{"compound": "HfTeSe", "space_group": "C2/m", "method": "r²SCAN+rVV10", "remark": "without LO-TO splitting", "maximum zone-center phonon frequency (no LO-TO splitting) [cm-1]": 206}
{"compound": "tetragonal CuLaP2", "space_group": "I-4m2", "method": "LDA", "remark": "without LO-TO splitting", "maximum zone-center phonon frequency (no LO-TO splitting) [cm-1]": 435}
{"compound": "cubic AlMnNb6", "space_group": "Pm-3", "method": "HISS", "remark": "without LO-TO splitting", "maximum zone-center phonon frequency (no LO-TO splitting) [cm-1]": 325}
{"compound": "C15 NbCo2", "space_group": "Fd-3m", "system": "+3% biaxial strain in the (001) plane, other dimensions held", "method": "r2SCAN", "remark": "without LO-TO splitting", "maximum zone-center phonon frequency (no LO-TO splitting) [cm-1]": 313}
{"compound": "rhombohedral Al4PdLaGe2", "space_group": "R-3m", "method": "PBEsol", "remark": "without LO-TO splitting", "maximum zone-center phonon frequency (no LO-TO splitting) [cm-1]": 295}
{"compound": "monoclinic HgCdSeTe", "space_group": "Pm", "system": "ε_[001] = +0.8%, uniaxial", "method": "Stillinger-Weber (force field)", "remark": "without LO-TO splitting", "maximum zone-center phonon frequency (no LO-TO splitting) [cm-1]": 232}
{"compound": "orthorhombic PtIrNiMn", "space_group": "Pmmm", "system": "with the lattice vectors of VNiIrPt", "method": "HSE06", "remark": "doubtful; without LO-TO splitting", "maximum zone-center phonon frequency (no LO-TO splitting) [cm-1]": 269}
{"compound": "Y2Ni2Sn", "space_group": "Immm", "method": "PBEsol", "remark": "without LO-TO splitting", "maximum zone-center phonon frequency (no LO-TO splitting) [cm-1]": 212}
{"compound": "tetragonal GaMg2AgSe4", "space_group": "I-42m", "method": "r²SCAN+rVV10", "remark": "without LO-TO splitting", "maximum zone-center phonon frequency (no LO-TO splitting) [cm-1]": 288}
{"compound": "orthorhombic HgCs2Br", "space_group": "Cmcm", "method": "PBEsol", "remark": "without LO-TO splitting", "maximum zone-center phonon frequency (no LO-TO splitting) [cm-1]": 82}
{"compound": "YSiTe3", "space_group": "P-31m", "method": "r²SCAN+rVV10", "remark": "without LO-TO splitting", "maximum zone-center phonon frequency (no LO-TO splitting) [cm-1]": 507}
{"compound": "trigonal Sr2SeH2", "space_group": "P-3m1", "method": "optB88-vdW", "remark": "without LO-TO splitting", "maximum zone-center phonon frequency (no LO-TO splitting) [cm-1]": 892}